{"formula": "tetragonal As₂Mg₄PRb", "sg": "P4/mmm, No. 123", "xc": "optPBE-vdW", "wavenumber of the lowest-lying optical phonon at the Brillouin zone centre (negative if imaginary) [cm-1]": 46.87}